Crystal & Space group & Method & Density-of-states mass of the electrons [mₑ] & Electron mass in the lightest direction [mₑ] & Electron mass in the heaviest direction [mₑ] & Electrons' distance to the next band at their edge [eV] & Density-of-states mass of the holes [mₑ] & Hole mass in the lightest direction [mₑ] \\
\hline
orthorhombic Sr$_2$OI$_2$ & No. 72 & r²SCAN+rVV10 & 0.52 & 0.41 & 0.84 & 1.42 & 3.16 & 0.84 \\